Computed values

According to DFT (r2SCAN), AcHf2N3 (P-3m1) has a total spin moment of 0.00 μB per formula unit. At the DFT (r2SCAN) level, Ti6AlSn (P21/m) shows a total magnetization of 0.00 μB per formula unit. At the DFT (r2SCAN) level, Mo1 O4 Ta1 (P2/c, no. 13) shows a net magnetic moment of 0.00 μB/formula unit. At the DFT (r2SCAN) level, Cs2NaGaF6 (R-3m) shows a magnetic moment of 0.00 μB per formula unit. At the r²SCAN+U level, Ni3 O6 Te1 (P$\bar{3}$1c, no. 163) (remark: the magnetic order is undecided) shows a total spin moment per formula unit of 0.00 μB. At the DFT (r2SCAN) level, Cu3 Se2 Tl1 (C2/m, no. 12) shows a total magnetic moment of 0.00 μB per formula unit. According to hybrid DFT (HSE06), Fe1 Mn1 Ni10 (C2/m, no. 12) (remark: another spin order may be lower) has a total spin moment of 15.34 μB/formula unit. At the r²SCAN+rVV10 level, La1 Ru1 Si1 (P4/nmm, no. 129) shows a net magnetic moment of 0.00 μB/formula unit. At the DFT (r2SCAN) level, Ag2MnGaO4 (C2/m) shows a total magnetic moment of 0.00 μB per formula unit. According to DFT (r2SCAN), B1 Be1 Zr1 (Pmma, no. 51) has a total spin moment of 0.00 μB/formula unit. According to DFT (r2SCAN), Ca1 Ce2 N3 (C2/m, no. 12) has a net moment m per formula unit of 0.98 μ_B. At the DFT (r2SCAN) level, NbVMn (Amm2) shows a net magnetic moment of 0.00 μB/formula unit. At the PBEsol+SOC level, C3 Ta1 V2 (P$\bar{6}$m2, no. 187) (remark: another spin order may be lower) shows a net moment per formula unit of 1.16 μB. At the r²SCAN+D4 level, As1 Cl2 H4 P1 (Cm, no. 8) shows a magnetic moment of 0.00 μB/formula unit. According to r²SCAN+rVV10, Zr2Al2SiTe (Cmcm) has a total magnetic moment of 0.00 μB per formula unit. According to DFT-PBEsol, Al1 Ca2 O6 Rh1 (C2/m, no. 12) has a magnetic moment per formula unit of 0.97 μB.